r²SCAN+U run on NiCo2SiO4 [Cm] finished: energy above hull = 286 meV/atom, density = 4.94 g/cm³
r²SCAN+U run on tetragonal NiCuTl2F6 [P4/mmm, tetragonal] finished: energy above hull = 27 meV/atom, density = 7.77 g/cm³, formation energy with spin-orbit coupling = -1.983 eV/atom
DFT-r2SCAN run on monoclinic Na2Ge3P3 [C2/m, monoclinic] finished: energy above hull = 0.0 meV/atom, cohesive energy = 3.32 eV/atom, density = 3.28 g/cm³
r²SCAN+U run on α-PbO2-type manganese(II) fluoride finished: energy above hull = 0.0 meV/atom, density = 3.99 g/cm³; vs experiment: density 3.99 g/cm³ (orthorhombic high-pressure phase (II), X-ray density, X-ray diffraction)
DFT-r2SCAN run on orthorhombic TiEuLiO4 [Pbcm, orthorhombic] finished: energy above hull = 50 meV/atom, cohesive energy = 5.90 eV/atom, density = 5.50 g/cm³
DFT-r2SCAN run on TlRe6Se8Cl3 [P-1] finished: energy above hull = 0.0 meV/atom, cohesive energy = 4.65 eV/atom, density = 7.88 g/cm³, formation energy with spin-orbit coupling = -0.642 eV/atom
r²SCAN+rVV10 run on orthorhombic Ag2SrSiSe4 [I222, orthorhombic] finished: energy above hull = 0.0 meV/atom, cohesive energy = 3.85 eV/atom, density = 5.47 g/cm³
DFT-r2SCAN run on cubic Ca2TlRbF6 [Fm-3m, cubic] finished: energy above hull = 21 meV/atom, cohesive energy = 4.72 eV/atom, density = 4.57 g/cm³, formation energy with spin-orbit coupling = -3.469 eV/atom